Q: What does r2SCAN+rVV10 give for Bi3La5 [P6_3/mcm, no. 193]?
A: The energy above the convex hull is 12 meV atom⁻¹, the E_coh is 4.61 eV atom⁻¹, the electronic density of states at the Fermi level N(EF) is 0.72 per eV per atom, the band value of the electronic specific heat coefficient is 13.68 mJ/(mol K²), the calculated density is 8.06 g/cm3 and the formation energy per atom including spin-orbit coupling is -0.991 eV atom⁻¹.

Q: What does r2SCAN+U+rVV10 give for Tl3Co2Cl8 [C2/m]?
A: The energy above the convex hull is 105 meV atom⁻¹, the electronic density of states at the Fermi level N(EF) is 0.37 per eV per atom, the band value of the electronic specific heat coefficient is 11.4 mJ/(mol K²), the calculated density is 4.69 g/cm3 and the formation energy per atom including spin-orbit coupling is -0.941 eV atom⁻¹.

Q: What does r2SCAN meta-GGA give for Cr8InTa3 [P3m1, no. 156]?
A: The energy above the convex hull is 163 meV atom⁻¹, the E_coh is 4.35 eV atom⁻¹, the electronic density of states at the Fermi level N(EF) is 0.55 per eV per atom, the band value of the electronic specific heat coefficient is 15.5 mJ/(mol K²), the calculated density is 10.8 g/cm3 and the formation energy per atom including spin-orbit coupling is 0.157 eV atom⁻¹.

Q: What does r2SCAN meta-GGA give for NbPd2Pt [I4/mmm]?
A: The energy above the convex hull is 18 meV atom⁻¹, the E_coh is 5.62 eV atom⁻¹, the electronic density of states at the Fermi level N(EF) is 0.49 per eV per atom, the band value of the electronic specific heat coefficient is 4.64 mJ/(mol K²), the calculated density is 13.49 g/cm3 and the formation energy per atom including spin-orbit coupling is -0.534 eV atom⁻¹.

Q: What does r2SCAN meta-GGA give for Ca6GaMg5 [Immm, no. 71]?
A: The energy above the convex hull is 40 meV atom⁻¹, the E_coh is 2.14 eV atom⁻¹, the electronic density of states at the Fermi level N(EF) is 0.66 per eV per atom, the band value of the electronic specific heat coefficient is 18.7 mJ/(mol K²) and the calculated density is 2.00 g/cm3.

Q: What does r2SCAN meta-GGA give for Er4Ge6Os7 [Im-3m, no. 229] (remark: 4f levels left out)?
A: The energy above the convex hull is 16 meV atom⁻¹, the electronic density of states at the Fermi level N(EF) is 0.88 per eV per atom, the band value of the electronic specific heat coefficient is 35.0 mJ/(mol K²), the calculated density is 14.22 g/cm3 and the formation energy per atom including spin-orbit coupling is -0.514 eV atom⁻¹.

Q: What does r2SCAN+U give for CoO5Y2 [Pnma, no. 62]?
A: The energy above the convex hull is 87 meV atom⁻¹, the electronic density of states at the Fermi level N(EF) is 0.11 per eV per atom, the band value of the electronic specific heat coefficient is 2.08 mJ/(mol K²) and the calculated density is 5.02 g/cm3.

Q: What does r2SCAN meta-GGA give for TiPdAu4 [P21/m]?
A: The energy above the convex hull is 73 meV atom⁻¹, the E_coh is 4.00 eV atom⁻¹, the electronic density of states at the Fermi level N(EF) is 0.51 per eV per atom, the band value of the electronic specific heat coefficient is 7.26 mJ/(mol K²), the calculated density is 15.59 g/cm3 and the formation energy per atom including spin-orbit coupling is -0.273 eV atom⁻¹.

Q: What does r2SCAN meta-GGA give for LaIrAs2 [Cmcm]?
A: The energy above the convex hull is 80 meV atom⁻¹, the E_coh is 5.25 eV atom⁻¹, the electronic density of states at the Fermi level N(EF) is 0.30 per eV per atom, the band value of the electronic specific heat coefficient is 2.84 mJ/(mol K²), the calculated density is 9.53 g/cm3 and the formation energy per atom including spin-orbit coupling is -1.040 eV atom⁻¹.

Task: estimate the r2SCAN meta-GGA result for Pt4SnSr [F-43m, no. 216].
Answer: energy above the convex hull 132 meV atom⁻¹, E_coh 5.22 eV atom⁻¹, electronic density of states at the Fermi level N(EF) 0.55 per eV per atom, band value of the electronic specific heat coefficient 7.80 mJ/(mol K²), calculated density 14.36 g/cm3 and formation energy per atom including spin-orbit coupling -0.555 eV atom⁻¹

Q: What does r2SCAN+rVV10 give for Rb2NaCu2Br6 [C2/m]?
A: The energy above the convex hull is 47 meV atom⁻¹, the E_coh is 3.01 eV atom⁻¹, the electronic density of states at the Fermi level N(EF) is 0.37 per eV per atom, the band value of the electronic specific heat coefficient is 9.6 mJ/(mol K²) and the calculated density is 3.86 g/cm3.

Q: What does r2SCAN meta-GGA give for As3NiRh4Y2 [P-4m2, no. 115]?
A: The energy above the convex hull is 53 meV atom⁻¹, the E_coh is 5.22 eV atom⁻¹, the electronic density of states at the Fermi level N(EF) is 0.50 per eV per atom, the band value of the electronic specific heat coefficient is 11.9 mJ/(mol K²) and the calculated density is 8.51 g/cm3.

Task: estimate the r2SCAN meta-GGA result for C2V3Zn [P6_3/mmc, no. 194].
Answer: energy above the convex hull 21 meV atom⁻¹, E_coh 5.62 eV atom⁻¹, electronic density of states at the Fermi level N(EF) 0.48 per eV per atom, band value of the electronic specific heat coefficient 6.84 mJ/(mol K²) and calculated density 6.15 g/cm3

Q: What does r2SCAN+U give for AmO4SrV [I4mm, no. 107]?
A: The energy above the convex hull is 6 meV atom⁻¹, the electronic density of states at the Fermi level N(EF) is 0.59 per eV per atom, the band value of the electronic specific heat coefficient is 9.73 mJ/(mol K²), the calculated density is 8.09 g/cm3 and the formation energy per atom including spin-orbit coupling is -3.011 eV atom⁻¹.

Q: What does r2SCAN meta-GGA give for Y2MgRh4Ga3 [P-4m2]?
A: The energy above the convex hull is 48 meV atom⁻¹, the E_coh is 4.83 eV atom⁻¹, the electronic density of states at the Fermi level N(EF) is 0.45 per eV per atom, the band value of the electronic specific heat coefficient is 10.5 mJ/(mol K²) and the calculated density is 7.59 g/cm3.

Q: What does r2SCAN meta-GGA give for La2Pd2Y [P4/mbm, no. 127]?
A: The energy above the convex hull is 43 meV atom⁻¹, the E_coh is 4.71 eV atom⁻¹, the electronic density of states at the Fermi level N(EF) is 0.98 per eV per atom, the band value of the electronic specific heat coefficient is 11.60 mJ/(mol K²) and the calculated density is 7.27 g/cm3.

Q: What does r2SCAN meta-GGA give for Ag2S6SnV3 [P-62m, no. 189]?
A: The energy above the convex hull is 130 meV atom⁻¹, the E_coh is 4.16 eV atom⁻¹, the electronic density of states at the Fermi level N(EF) is 0.57 per eV per atom, the band value of the electronic specific heat coefficient is 16.2 mJ/(mol K²), the calculated density is 5.31 g/cm3 and the formation energy per atom including spin-orbit coupling is -0.767 eV atom⁻¹.

Q: What does r2SCAN meta-GGA give for Co2Sc2V [C2/c, no. 15]?
A: The energy above the convex hull is 116 meV atom⁻¹, the E_coh is 4.56 eV atom⁻¹, the electronic density of states at the Fermi level N(EF) is 0.83 per eV per atom, the band value of the electronic specific heat coefficient is 9.75 mJ/(mol K²) and the calculated density is 5.40 g/cm3.

Task: estimate the r2SCAN meta-GGA result for AsCV3 [Cmcm, no. 63].
Answer: energy above the convex hull 23 meV atom⁻¹, E_coh 5.50 eV atom⁻¹, electronic density of states at the Fermi level N(EF) 0.66 per eV per atom, band value of the electronic specific heat coefficient 7.75 mJ/(mol K²) and calculated density 6.65 g/cm3

Task: estimate the r2SCAN meta-GGA result for Ag3InLa3 [C2/m, no. 12].
Answer: energy above the convex hull 75 meV atom⁻¹, E_coh 3.58 eV atom⁻¹, electronic density of states at the Fermi level N(EF) 1.00 per eV per atom, band value of the electronic specific heat coefficient 16.52 mJ/(mol K²) and calculated density 7.21 g/cm3

Task: estimate the r2SCAN meta-GGA result for AlFe4Hf [F-43m, no. 216].
Answer: energy above the convex hull 45 meV atom⁻¹, E_coh 4.97 eV atom⁻¹, electronic density of states at the Fermi level N(EF) 0.71 per eV per atom, band value of the electronic specific heat coefficient 10.02 mJ/(mol K²), calculated density 8.88 g/cm3 and formation energy per atom including spin-orbit coupling -0.199 eV atom⁻¹

Q: What does r2SCAN+rVV10 give for Cr2GeVTe6 [R3]?
A: The energy above the convex hull is 109 meV atom⁻¹, the E_coh is 3.46 eV atom⁻¹, the electronic density of states at the Fermi level N(EF) is 0.37 per eV per atom, the band value of the electronic specific heat coefficient is 8.6 mJ/(mol K²), the calculated density is 6.35 g/cm3 and the formation energy per atom including spin-orbit coupling is -0.306 eV atom⁻¹.

Task: estimate the r2SCAN+rVV10 result for Ga3SeTe4Y8 [R-3m, no. 166].
Answer: energy above the convex hull 37 meV atom⁻¹, E_coh 4.88 eV atom⁻¹, electronic density of states at the Fermi level N(EF) 0.43 per eV per atom, band value of the electronic specific heat coefficient 16.3 mJ/(mol K²), calculated density 5.76 g/cm3 and formation energy per atom including spin-orbit coupling -1.341 eV atom⁻¹

Task: estimate the r2SCAN meta-GGA result for GaGe2Mg6 [Immm, no. 71].
Answer: energy above the convex hull 31 meV atom⁻¹, E_coh 2.57 eV atom⁻¹, electronic density of states at the Fermi level N(EF) 0.26 per eV per atom, band value of the electronic specific heat coefficient 5.40 mJ/(mol K²) and calculated density 3.05 g/cm3